According to HSE06 hybrid DFT, Sn7Ge3O20 (Cmmm) has a ΔHf of -1.66 eV per atom. At the DFT (PBEsol) level, MoCrC (P3m1, no. 156) shows a ΔHf of -0.10 eV per atom.